the Pd(111)/Mg-ended cubic perovskite-structured KMgF3(001) interface was studied in r2SCAN+rVV10 with HSE06 band edges, where its Schottky barrier height for electrons equals 5.24 eV.

the NiTe2–GeS monolayer interface was studied in r2SCAN+rVV10 with HSE06 band edges (remark: this method failed a lab check: a barrier's change between two contacts, against spectra), where its Schottky barrier height for electrons equals 1.345 eV and its Schottky barrier height for holes equals 1.055 eV.

the a-Ba0.6Zr0.4O1.4–GaN interface was studied in r2SCAN with hybrid band edges (remark: a learned potential made the glass; this method failed a lab check: barrier for electrons), where its CBO (Ba0.6Zr0.4O1.4 relative to GaN) equals 1.75 eV.

TiS/β-Ga2O3(001) was studied in r2SCAN with HSE06 band edges (remark: this method failed its lab check), where its Schottky barrier height for electrons equals -0.01 eV and its Schottky barrier height for holes equals 4.19 eV.

a MoC(10-10) [P-6m2] contact to ZnSb2O6(100) [P4_2/mnm] was studied in r2SCAN+rVV10 with HSE06 band edges (remark: this method failed a lab check: a barrier's change between two metals on one substrate), where its Schottky barrier height for electrons equals -0.270 eV and its Schottky barrier height for holes equals 3.08 eV.

Within r2SCAN with HSE06 band edges, Ru/H-terminated diamond(110) (remark: this method failed its lab check) is found to have a Schottky barrier height for electrons of 4.91 eV and a Schottky barrier height for holes of 0.39 eV.

a Nb3B4(001) [Immm] contact to ZnSe(110) [F-43m] was studied in r2SCAN+rVV10 with HSE06 band edges (remark: this method failed a lab check: a barrier's change between two metals on one substrate), where its Schottky barrier height for electrons equals 0.76 eV and its Schottky barrier height for holes equals 1.58 eV.

Within r2SCAN+rVV10 with HSE06 band edges, Fm-3m Ag(110) on P63/mmc YSF(10-10), fit 2 (remark: this method failed a lab check: a barrier's change between two metals on one substrate) is found to have a Schottky barrier height for electrons of 0.388 eV and a Schottky barrier height for holes of 3.15 eV.

Within r2SCAN+rVV10 with HSE06 band edges, a PdHg(101) [P4/mmm] contact to OsAl2(001) [I4/mmm] (remark: this method failed a lab check: a barrier's change between two metals on one substrate) is found to have a Schottky barrier height for electrons of 0.433 eV and a Schottky barrier height for holes of 0.601 eV.

Within r2SCAN+rVV10 with HSE06 band edges, a Nb(110) [Im-3m] contact to SrTiN2(001) [P4/nmm] (remark: this method failed a lab check: a barrier's change between two metals on one substrate) is found to have a Schottky barrier height for electrons of -0.06 eV and a Schottky barrier height for holes of 1.98 eV.

In the lab, Cu on ZrO2 shows a Schottky barrier for electrons of 3.25 eV (ALD film on (100) Si, internal photoemission). Within r2SCAN+rVV10 with HSE06 band edges, the Cu(111)/ZrO2(001) (tetragonal zirconia type) interface is found to have a Schottky barrier height for electrons of 1.13 eV.

Within r2SCAN with hybrid band edges, the a-Ti0.6Zr0.4O2–GaN interface (remark: a learned potential made the glass; this method failed a lab check: barrier for electrons) is found to have a CBO (Ti0.6Zr0.4O2 relative to GaN) of 0.76 eV.